crystal	symmetry	functional	result
Sr2IrCdIn	Cm	PBEsol	volume of the unit cell (Z = 4) 554.7 Å³; volume per atom 27.73 Å³
monoclinic Ni4Y3Ge6	No. 11	PBE	volume of the unit cell (Z = 2) 444.3 Å³
K2(PF6)Br	C2/m	r2SCAN	volume of the unit cell 368.6 Å³; number of formula units Z 2
tetragonal calcium acetylide (CaC2)	No. 136	BEEF-vdW	volume of the unit cell 105.9 Å³; number of atoms in the cell 6
orthorhombic TiPt	No. 62	PBEsol	volume of the unit cell 122.2 Å³; number of atoms in the cell 8
tetragonal LiRbSe	No. 129	r2SCAN	volume of the unit cell (6 atoms) 159.3 Å³
tetragonal GeSc2S4	No. 119	PET-OMAD-S (machine-learned potential)	volume of the unit cell (14 atoms) 278.9 Å³
Sc2TiGeO7	Cmc21	SevenNet-l3i5+D3(BJ) (machine-learned potential)	volume of the unit cell (Z = 4) 480.4 Å³